DFT results

SrCaMg$_2$Cl$_8$ (space group P2/m, No. 10) was studied in r²SCAN+rVV10, where its NN Mg–Cl separation equals 2.48 Å, its NN Ca–Cl separation equals 2.69 Å and its NN Sr–Cl separation equals 2.83 Å.

Sc$_5$TiAu$_4$ (space group P4/mmm, No. 123) was studied in r²SCAN, where its NN Sc–Au separation equals 2.92 Å and its NN Sc–Ti separation equals 3.05 Å.